Calculated properties

CuAgAl2C2O2Cl8 in P1, no. 1 was studied in HSE06+BSE, where its binding energy Eb of the lowest-energy direct exciton equals 3.070 eV and its lowest bright exciton energy equals 3.625 eV.